r2SCAN+rVV10 predicts that LaAu₃(CN)₆·3H₂O (P6₃/mcm, hexagonal) has a La 5d orbital occupancy per atom of 1.2, a VBM-referenced center of mass of the occupied La 5d partial DOS of -5.23 eV, a La 4f orbital occupancy per atom of 0.2, a VBM-referenced center of mass of the occupied La 4f partial DOS of -4.39 eV, an Au 5d orbital occupancy per atom of 9.5 and a VBM-referenced center of mass of the occupied Au 5d partial DOS of -3.28 eV.

DFT-PBEsol gives K₂ZnGeCl₆ (R3, rhombohedral) (+3% biaxial strain in the (10-10) plane, other dimensions held) a min. optical phonon freq. at Γ (imag. as negative) of 29.96 cm-1.